Crystal; Space group; Theory; Remark; Result
triclinic HgGaCl₄ (mercury gallium chloride); P1̄; r²SCAN+rVV10; -; "elastic constant (C24) -0.2 GPa; elastic constant (C25) -0.4 GPa; elastic constant (C26) -1.4 GPa; elastic constant (C34) -0.8 GPa; elastic constant (C35) 0.8 GPa; elastic constant (C36) -2.2 GPa"
orthorhombic Mg₃MnO₄ (magnesium manganese oxide); Pmmm; r²SCAN+U; -; "rms displacement along one axis at 0 K (Mg) 0.048 Å; rms displacement along one axis at 0 K (Mn) 0.040 Å; rms displacement along one axis at 0 K (O) 0.052 Å"
trigonal Sc₂Pt₄GaAl intermetallic; P3̄m1; r2SCAN meta-GGA; -; "electrons per atom (filled shells, Ga 4p) 2.3; band centre from the Fermi level (filled shells, Ga 4p) -3.86 eV; electrons per atom (filled shells, Al 3p) 2.2; band centre from the Fermi level (filled shells, Al 3p) -3.84 eV"
orthorhombic HfSi₂O₆; C222; mBJ; doubtful; hole mass (harmonic mean over directions) 3.247 m_e